[DFT (PBEsol)] rhombohedral PbIr3Ca2 (space group R-3m): conventional cell volume (hexagonal axes) = 349.4 Å³, number of atoms in the cell = 18
[r2SCAN meta-GGA] CaC2 (space group I4/mmm): volume of the unit cell = 95.58 Å³, number of atoms in the cell = 6
[r2SCAN meta-GGA] tetragonal La2PAs (space group P4/mmm): cell volume = 115.3 Å³, number of formula units Z = 1
[r2SCAN meta-GGA] α-Sn: unit cell volume (8 atoms) = 282.9 Å³
[r2SCAN-L] gamma-CuBr (space group F-43m): unit cell volume = 182.7 Å³, number of atoms in the cell = 8
[DFT (PBE)] trigonal Pt2SrBaAs2 (space group P-3m1): unit cell volume = 154.4 Å³, number of formula units Z = 1
[r2SCAN meta-GGA] trigonal Zr2La3N4 (space group P-3m1): volume of the conventional unit cell (Z = 1) = 156.1 Å³
[EAM (force field)] tetragonal CuPt2Co (space group I4/mmm): volume of the conventional unit cell = 102.7 Å³, number of atoms in the cell = 8
[PET-MAD-S 1.6 (machine-learned potential)] tetragonal AlCd2Ca3 (space group P4/mmm): conventional cell volume (6 atoms) = 162.2 Å³, volume per atom = 27.04 Å³
[DFT (PBEsol)] tetragonal Pd2Co3Fe5 (space group P4/mmm): unit cell volume = 119.0 Å³, number of formula units Z = 1, volume per atom = 11.90 Å³
[r2SCAN meta-GGA] monoclinic Zr2NiS4 (space group C2/m): cell volume V = 258.2 Å³, number of formula units Z = 2
[revPBE] monoclinic PbAg2O2 (space group C2/c): volume of the conventional unit cell = 389.5 Å³, number of atoms in the cell = 20
[SevenNet-0 (machine-learned potential)] monoclinic ScLuS2O6ClF (space group Pm): unit cell volume (Z = 1) = 191.3 Å³
[r2SCAN+rVV10] monoclinic CoAgP2S6 (space group C2): cell volume V = 384.6 Å³, number of atoms in the cell = 20, volume per atom = 19.23 Å³
[MACE-MPA-0 (machine-learned potential)] monoclinic Pd6Pt2Fe (space group C2/m): volume of the unit cell = 272.1 Å³, number of atoms in the cell = 18
[EAM (force field)] tetragonal Al4Ni (space group I4/mmm): unit-cell volume = 156.2 Å³, number of formula units Z = 2
[r2SCAN+rVV10] beta-MnS (space group F-43m): cell volume V (8 atoms) = 167.7 Å³
[r2SCAN meta-GGA] Sc2Co3Ga (space group P63/mmc) (remark: doubtful: the cells may be in different spin or electronic states, so their differences needn't come from the stated change): unit-cell volume = 165.8 Å³, number of formula units Z = 2
[r2SCAN meta-GGA] rhombohedral V2PbCs2O7 (space group R-3m): unit cell volume (hexagonal axes) = 792.4 Å³, number of atoms in the cell = 36
[r2SCAN meta-GGA] orthorhombic MgSiAsP (space group I212121): volume of the conventional unit cell = 352.3 Å³, number of atoms in the cell = 16
[r2SCAN meta-GGA] ScSbTe3 (space group R3m): unit cell volume (hexagonal axes) = 483.2 Å³, number of formula units Z = 3
[r2SCAN meta-GGA] tetragonal Pd2BaAs2 (space group P4/nmm): conventional cell volume = 211.5 Å³, number of atoms in the cell = 10
[DFT (PBE)] Y2PdInSi4 (space group P4/mmm): unit cell volume = 150.7 Å³, number of atoms in the cell = 8
[r2SCAN+rVV10] trigonal W4VS8Cl2 (space group P3m1): volume of the unit cell = 276.4 Å³, number of formula units Z = 1